* Mg$_5$Zn (Cm): DFT (r2SCAN) field gradient Vzz (Zn) 0.98 ×10²¹ V/m², field gradient's asymmetry (Zn) 0.69, quadrupole coupling size (Zn) 2.90 MHz, highest NQR line (Zn) 0.807 MHz
* Os3AlSi2 (P4/mmm): DFT (r2SCAN) field gradient Vzz (Al) 0.40 ×10²¹ V/m², field gradient's asymmetry (Al) 0.00, quadrupole coupling size (Al) 1.43 MHz, highest NQR line (Al) 0.428 MHz, field gradient's asymmetry (Si) 0.00
* double perovskite Sr$_2$YNbO$_6$: DFT (r2SCAN) field gradient Vzz (Nb) 1.32 ×10²¹ V/m², field gradient's asymmetry (Nb) 0.71, quadrupole coupling size (Nb) 10.2 MHz, highest NQR line (Nb) 1.63 MHz
* Zn$_3$WN$_4$ (I-42m): DFT (r2SCAN) field gradient Vzz (W) 0.88 ×10²¹ V/m², field gradient's asymmetry (W) 0.00, field gradient Vzz (N) -1.29 ×10²¹ V/m², field gradient's asymmetry (N) 0.10, quadrupole coupling size (N) 0.637 MHz, highest NQR line (N) 0.494 MHz
* La$_2$BeSiN (P2$_1$/m): DFT (r2SCAN) field gradient Vzz (Be) -0.70 ×10²¹ V/m², field gradient's asymmetry (Be) 0.88, quadrupole coupling size (Be) 0.896 MHz, highest NQR line (Be) 0.502 MHz, field gradient Vzz (Si) -0.74 ×10²¹ V/m², field gradient's asymmetry (Si) 0.34
* Ca3NiSb3 (C2/m): r2SCAN+rVV10 field gradient Vzz (Ni) 1.45 ×10²¹ V/m², field gradient's asymmetry (Ni) 0.11, quadrupole coupling size (Ni) 5.67 MHz, highest NQR line (Ni) 2.84 MHz
* InMo$_2$O$_7$F (P2/c): DFT (r2SCAN) field gradient Vzz (In) 1.93 ×10²¹ V/m², field gradient's asymmetry (In) 0.50, quadrupole coupling size (In) 36.1 MHz, highest NQR line (In) 5.89 MHz, field gradient Vzz (Mo) -10.3 ×10²¹ V/m², field gradient's asymmetry (Mo) 0.94
* KAu$_2$AsS$_4$ (I222): r2SCAN+rVV10 field gradient Vzz (K) -1.05 ×10²¹ V/m², field gradient's asymmetry (K) 0.75, quadrupole coupling size (K) 1.54 MHz, highest NQR line (K) 0.838 MHz, field gradient Vzz (As) -1.20 ×10²¹ V/m², field gradient's asymmetry (As) 0.16